First-principles data

Formula, Symmetry, Functional, Result
Sc2Pd4Au3, C2/m, r²SCAN, mean Bader charge (Sc) 1.69 e; mean Bader charge (Pd) -0.42 e; mean Bader charge (Au) -0.57 e
SrEuCl2F2, "P4mm, #99", r²SCAN, mean Bader charge (Sr) 1.68 e; mean Bader charge (Eu) 1.65 e; mean Bader charge (Cl) -0.82 e; mean Bader charge (F) -0.85 e
K3Tl4InI8, R-3m, r2SCAN+rVV10, mean Bader charge (K) 0.82 e; mean Bader charge (Tl) 0.60 e; mean Bader charge (In) 0.63 e; mean Bader charge (I) -0.69 e
La6SbAs2Se3, "C2/m, #12", r2SCAN+rVV10, mean Bader charge (La) 1.60 e; mean Bader charge (Sb) -1.65 e; mean Bader charge (As) -1.80 e; mean Bader charge (Se) -1.45 e
Sc6As2P3S, C2/m, r²SCAN, mean Bader charge (Sc) 1.70 e; mean Bader charge (As) -1.68 e; mean Bader charge (P) -1.79 e; mean Bader charge (S) -1.47 e
Si2H6Se, P43212, r2SCAN+rVV10, mean Bader charge (Si) 2.65 e; mean Bader charge (H) -0.68 e; mean Bader charge (Se) -1.23 e
NaOsF6, "Fm-3m, #225", r²SCAN, mean Bader charge (Na) 0.93 e; mean Bader charge (Os) 2.79 e; mean Bader charge (F) -0.62 e
Y3Mg3Au2Zn, "P-62m, #189", r²SCAN, mean Bader charge (Y) 1.62 e; mean Bader charge (Mg) 1.30 e; mean Bader charge (Au) -2.87 e; mean Bader charge (Zn) -3.04 e
Ti4VFe, "C2/m, #12", r²SCAN, mean Bader charge (Ti) 0.66 e; mean Bader charge (V) -0.65 e; mean Bader charge (Fe) -1.98 e
Sc5Ni2PtIn2, P4/mbm, r²SCAN, mean Bader charge (Sc) 1.47 e; mean Bader charge (Ni) -1.66 e; mean Bader charge (Pt) -2.33 e; mean Bader charge (In) -0.84 e
Ba2FeAs2O6, C2/m, r2SCAN+U, mean Bader charge (Ba) 1.59 e; mean Bader charge (Fe) 1.54 e; mean Bader charge (As) 1.64 e; mean Bader charge (O) -1.33 e
LiTeO2Cl, P21/m, r2SCAN+rVV10, mean Bader charge (Li) 0.91 e; mean Bader charge (Te) 2.34 e; mean Bader charge (Cl) -0.70 e; mean Bader charge (O) -1.27 e
Tl2CuVS4, "Fddd, #70", r2SCAN+rVV10, mean Bader charge (Tl) 0.67 e; mean Bader charge (Cu) 0.51 e; mean Bader charge (V) 1.55 e; mean Bader charge (S) -0.85 e
orthorhombic sodium tantalum oxide, "Pnma, #62", r²SCAN, mean Bader charge (Na) 0.89 e; mean Bader charge (Ta) 3.05 e; mean Bader charge (O) -1.32 e
Sc6Si2Se3S, "C2/m, #12", r²SCAN, mean Bader charge (Sc) 1.62 e; mean Bader charge (Si) -1.93 e; mean Bader charge (Se) -1.43 e; mean Bader charge (S) -1.56 e
Sr3In3Ga2, Cmcm, r²SCAN, mean Bader charge (Sr) 1.32 e; mean Bader charge (In) -0.78 e; mean Bader charge (Ga) -0.81 e
BaTi8O16, "P-1, #2", r2SCAN+U, mean Bader charge (Ba) 1.73 e; mean Bader charge (Ti) 2.31 e; mean Bader charge (O) -1.26 e
SrAl2TeO6, "C2/c, #15", r²SCAN, mean Bader charge (Sr) 1.65 e; mean Bader charge (Al) 2.56 e; mean Bader charge (Te) 2.45 e; mean Bader charge (O) -1.54 e
C14H17NO3, Cc, r2SCAN+rVV10, mean Bader charge (C) 0.22 e; mean Bader charge (H) 0.11 e; mean Bader charge (O) -1.23 e; mean Bader charge (N) -1.32 e
Cu4ZnGe, "Cmcm, #63", r²SCAN, mean Bader charge (Cu) -0.05 e; mean Bader charge (Zn) 0.26 e; mean Bader charge (Ge) -0.05 e
CaLa3Zn3, "Cmmm, #65", r²SCAN, mean Bader charge (Ca) 1.25 e; mean Bader charge (La) 0.89 e; mean Bader charge (Zn) -1.31 e
In4SbTe3, "I4/mmm, #139", r2SCAN+rVV10, mean Bader charge (In) 0.64 e; mean Bader charge (Sb) -0.52 e; mean Bader charge (Te) -0.68 e
Pt6InGe, "P4/mmm, #123", r²SCAN, mean Bader charge (Pt) -0.33 e; mean Bader charge (In) 1.13 e; mean Bader charge (Ge) 0.83 e
C12H10Cl2N6S2Zn, C2/c, r2SCAN+rVV10, mean Bader charge (Zn) 1.18 e; mean Bader charge (C) 0.23 e; mean Bader charge (N) -1.30 e; mean Bader charge (H) 0.24 e; mean Bader charge (S) 1.48 e; mean Bader charge (Cl) -0.69 e